| Formula | Space group | System | Method | Remark | Result |
|---|---|---|---|---|---|
| Ag3Sm2CsTe5 | Cmcm | - | r2SCAN+rVV10 | - | mean phonon frequency ⟨ω⟩ for Cs atoms 61 cm⁻¹; mean phonon frequency ⟨ω⟩ for Ag atoms 75 cm⁻¹; mean phonon frequency ⟨ω⟩ for Sm atoms 91 cm⁻¹; mean phonon frequency ⟨ω⟩ for Te atoms 103 cm⁻¹ |
| Ba3SiP3 | Cmce | - | r2SCAN+rVV10 | - | cell volume per atom 29.2 Å3/atom |
| La0.5Y0.5InO3/LaSc0.5In0.5O3 on LaSc0.5In0.5O3(001) | - | - | a dielectric-dependent hybrid + spin-orbit coupling | - | valence band offset Ev(La0.5Y0.5InO3) − Ev(LaSc0.5In0.5O3) 0.023 eV; calculated bandgap of La0.5Y0.5InO3 4.731 eV; calculated bandgap of LaSc0.5In0.5O3 6.361 eV |
| L10 FePd | P4/mmm | (101) surface, ending in FePd over FePd | r²SCAN | - | surface formation energy 1.79 J/m² |
| Mg5Zr | C2/m | - | r²SCAN | - | K0 47 GPa |
| Nb4MoWC2N4 | Cm | - | r²SCAN | - | density 9.395 g/cc; mean nearest-neighbour (NN) spacing 2.200 angstrom; lattice constant a 5.913 angstrom; lattice constant b 5.720 angstrom; unit-cell edge length c 7.787 angstrom; β (conventional cell) 100.9 degrees |
| Al2MoTi3C2 | P3m1 | - | r²SCAN | - | minimum optical phonon frequency ω_min at the Γ point (imaginary modes negative) 95.59 cm⁻¹ |
| PbSrF6 | R-3 | - | optPBE-vdW | - | ΔHf -2.83 eV/atom |
| In3Ga8Sn | P3m1 | - | r²SCAN | - | interband imaginary permittivity ε″ at 0.5 eV 313; interband imaginary permittivity ε″ at 0.75 eV 150; interband imaginary permittivity ε″ at 1 eV 94; interband imaginary permittivity ε″ at 1.25 eV 61; interband imaginary permittivity ε″ at 1.5 eV 36; interband imaginary permittivity ε″ at 2 eV 15 |
| Rh(001)/orthorhombic perovskite-structured YAlO3(100) | - | - | r2SCAN+rVV10 | this method failed a lab check: a work of adhesion's change between two substrates | work of separation 1.66 J/m²; metal–substrate work of adhesion Wa (not exceeding 2σ_metal) 1.66 J/m²; Young's contact angle 117 degrees |
| FeNbO4 | Pna21 | - | r2SCAN+U | - | spacing between the uppermost valence band and the next one of like spin 0.21 eV |
| Ti2GeO6 | Ibam | hole carriers | r2SCAN + spin-orbit coupling | The holes are so heavy that they may hop rather than move in bands, which the calculation assumes | maximum PF/τ at 300 K 12 ×10¹⁰ W/(m K² s); maximum PF/τ at 600 K 15 ×10¹⁰ W/(m K² s); maximum PF/τ at 900 K 15 ×10¹⁰ W/(m K² s) |